formula; symmetry; functional; result
Sr3P4; Fdd2; GGA-PBEsol; "unit-cell volume 1411 Å³; number of formula units Z 8"
KTlWF6; P-31c; r2SCAN+U; unit-cell volume (Z = 2) 351.9 Å³
Cu3V4Te8; R3m; r²SCAN; unit-cell volume (hexagonal axes, Z = 3) 1101 Å³
RbLiZnO2; P3m1; TM; unit-cell volume (Z = 1) 67.27 Å³
CsMg2Cd2As3; Pmmm; GGA-PBEsol; "unit-cell volume (Z = 1) 212.4 Å³; volume per atom 26.56 Å³"
LiMnCl3; R-3; GGA-PBEsol; "unit-cell volume (hexagonal axes) 592.9 Å³; number of atoms in the cell 30; volume per atom 19.76 Å³"
Ti4GeN2; P63/mmc; r²SCAN; "unit-cell volume (14 atoms) 175.7 Å³; volume per atom 12.55 Å³"
Mg2La2Sb2N; I4/mmm; r²SCAN; "unit-cell volume (14 atoms) 338.3 Å³; volume per atom 24.16 Å³"
Mg2SO; Cmmm; GGA-PBEsol; "unit-cell volume 277.4 Å³; number of atoms in the cell 16"
Mo2S2SeTe; C2/m; rVV10; "unit-cell volume 515.0 Å³; number of atoms in the cell 24"
Ti2SnO6; P-31m; r²SCAN; "unit-cell volume (Z = 1) 96.79 Å³; volume per atom 10.75 Å³"
Ge3C; C2/m; GFN1-xTB (tight binding); unit-cell volume (Z = 4) 287.1 Å³
C4H5N3O2; P1; rVV10; "unit-cell volume 129.7 Å³; number of formula units Z 1"
NbOCl2Br; C2/m; PET-OMat-S+D3(BJ) (machine-learned potential); "unit-cell volume 484.6 Å³; number of formula units Z 4"
Cs2O; Pbcn; GGA-PBE; "unit-cell volume 414.1 Å³; number of formula units Z 4; volume per atom 34.51 Å³"
Pd3PtAg4; C222; EAM (force field); unit-cell volume (Z = 2) 248.6 Å³
ZnGa2Te3S; P1; r2SCAN+rVV10; "unit-cell volume (7 atoms) 193.8 Å³; volume per atom 27.69 Å³"
Mn6CoNiP8; Cm; GGA-PBEsol; unit-cell volume (32 atoms) 355.4 Å³
Sr2FeNbO6; Fm-3m; GGA-PBEsol; unit-cell volume (Z = 4) 490.4 Å³
Ga3AlAs2Bi2; Cm; SevenNet-0 (machine-learned potential); "unit-cell volume 450.7 Å³; number of atoms in the cell 16"
KNaSe; F-43m; PBEsol+D3; "unit-cell volume (Z = 4) 372.2 Å³; volume per atom 31.02 Å³"
alpha-quartz-type CO2; -; r²SCAN; unit-cell volume (9 atoms) 64.45 Å³
MgAu2F8; C2/m; r2SCAN+rVV10+SOC; "unit-cell volume 295.4 Å³; number of formula units Z 2"
Nb2WGe6; C222; GGA-PBEsol; "unit-cell volume 279.8 Å³; number of atoms in the cell 18"
InGaSSe; P-6m2; PBE+D3(BJ); unit-cell volume (8 atoms) 202.1 Å³
Y6TaO12; R-3; r²SCAN; "unit-cell volume (hexagonal axes) 771.2 Å³; number of atoms in the cell 57; volume per atom 13.53 Å³"
VTaCP; P-6m2; GGA-PBEsol; "unit-cell volume 60.55 Å³; number of atoms in the cell 4"
Sr5V3O12F; P63/m; HSE; unit-cell volume (Z = 2) 648.5 Å³
rock-salt TlCl; -; r2SCAN+rVV10; unit-cell volume (8 atoms) 257.6 Å³
Ca5V3O13; P1; r2SCAN+rVV10; unit-cell volume (42 atoms) 559.9 Å³
Ga3AlN2Sb2; R3m; GGA-PBEsol; "unit-cell volume (hexagonal axes) 421.1 Å³; number of formula units Z 3"
MgScNiCu; F-43m; PET-OMat-S (machine-learned potential); unit-cell volume (Z = 4) 249.3 Å³